Calculated properties

LDA run on Zn2SSe [Cm] finished: unit-cell volume = 329.0 Å³, number of formula units Z = 4
GGA-PBEsol run on Mg3Sn2Se5 (magnesium tin selenide) [R-3m, rhombohedral] finished: unit cell volume (hexagonal axes, Z = 3) = 688.4 Å³, volume per atom = 22.95 Å³
GGA-PBEsol run on Cd5Se3Te2 [R3m, rhombohedral] finished: unit cell volume (hexagonal axes) = 913.8 Å³, number of formula units Z = 3, volume per atom = 30.46 Å³
r²SCAN run on Ba2Np2O7 (barium neptunium oxide) [Imma, orthorhombic] finished: volume of the conventional unit cell = 750.6 Å³, number of atoms in the cell = 44
r²SCAN run on VHf2MoC4 [Pmmm] finished: conventional cell volume = 88.41 Å³, number of formula units Z = 1
GGA-PBEsol run on Hg-Pb-Bi compound Hg2PbBi5 [Cm, monoclinic] finished: volume of the conventional unit cell = 466.7 Å³, number of atoms in the cell = 16
r2SCAN-L run on Mg-Pt compound MgPt [P4/mmm, tetragonal] finished: conventional cell volume = 31.29 Å³, number of formula units Z = 1, volume per atom = 15.64 Å³
PW91 run on MoTiSi2 [P-6m2] finished: unit-cell volume = 60.24 Å³, number of formula units Z = 1, volume per atom = 15.06 Å³
r²SCAN run on BaRhCuSb2 (barium rhodium copper antimonide) [P4/nmm, tetragonal] finished: conventional cell volume = 235.5 Å³, number of formula units Z = 2, volume per atom = 23.55 Å³
LDA run on Fe-Au compound Fe3Au5 [P2/m, monoclinic] finished: cell volume V = 119.0 Å³, number of atoms in the cell = 8
PET-MAD-S 1.6 (machine-learned potential) run on MgZn3Se4 [I-42m] finished: conventional cell volume (16 atoms) = 377.3 Å³, volume per atom = 23.58 Å³
r2SCAN+SOC run on Hf-Ta-Sn compound Hf2TaSn [Cmcm, orthorhombic] finished: cell volume = 326.2 Å³, number of formula units Z = 4, volume per atom = 20.39 Å³
r²SCAN run on In2AlAs3 [I-4m2] finished: conventional cell volume = 317.4 Å³, number of formula units Z = 2
r²SCAN run on SrCu2F6 [Pmn21] finished: unit cell volume = 251.3 Å³, number of atoms in the cell = 18
GGA-PBEsol run on Ca2LaTaN4 [I-4m2] finished: cell volume V = 224.7 Å³, number of formula units Z = 2
BEEF-vdW run on Sc3AsSe3Te3 [R3m] finished: volume of the conventional unit cell (hexagonal axes, 30 atoms) = 857.9 Å³, volume per atom = 28.60 Å³
GGA-PBE run on ordered In0.8Ga0.2P0.8As0.2 [Imm2, orthorhombic] finished: unit cell volume = 517.1 Å³, number of atoms in the cell = 20
GGA-PBEsol run on VW3O8 (vanadium tungsten oxide) [Immm, orthorhombic] finished: unit cell volume = 258.0 Å³, number of atoms in the cell = 24
r²SCAN run on Sc3Cl4 [P21/m] finished: cell volume V (14 atoms) = 351.1 Å³
PBE+D3(BJ) run on MgSn5O6 (magnesium tin oxide) [Pmm2, orthorhombic] finished: unit-cell volume (Z = 1) = 209.0 Å³
vdW-DF-cx run on L12 CrPt3 [Pm-3m, cubic] finished: unit cell volume = 57.93 Å³, number of formula units Z = 1
PET-MAD-S 1.6 (machine-learned potential) run on Au4Se4Br3F [P1, triclinic] finished: conventional cell volume = 345.4 Å³, number of formula units Z = 1
HISS+SOC run on SrRhSi (strontium rhodium silicide) [P4/nmm, tetragonal] finished: cell volume (6 atoms) = 147.2 Å³
PET-OMat-S (machine-learned potential) run on L12 NbRu3 [Pm-3m] finished: unit cell volume (Z = 1) = 59.35 Å³